First-principles data

1. Ni2AuIn (space group Fm-3m, #225): r2SCAN reflection dip wavelength λ_dip 440 nm, dip reflectivity R_dip 41 %
2. vanadium(III) oxyfluoride (space group Pnma, #62): r2SCAN with spin–orbit coupling orbital moment μ_L of V for b-axis magnetisation -0.030 Bohr magnetons, V orbital magnetic moment (spin quantization axis along a) -0.032 Bohr magnetons
3. WPd2Cu (space group R3m, #160): r2SCAN bare Drude plasma energy 6.05 eV, smallest principal Drude plasma energy ħω_p 4.76 eV, lowest plasmon energy ħω_pl 10.82 eV, plasmonic quality factor −ε_1/ε_2 at 633 nm 0.24, solar absorptance of an opaque sample 33 %, daylight transmittance of a 10 nm film 19 %
4. Cs3PrPm2S6 (space group C2/m, #12): r2SCAN+rVV10 shifted to the HSE06 gap refractive index n (λ → ∞) 2.18, electronic contribution to the dielectric constant 4.75, n(589 nm) 2.29, long-wavelength Δn 0.076, Δn(589 nm) 0.097, Abbe number V_d 13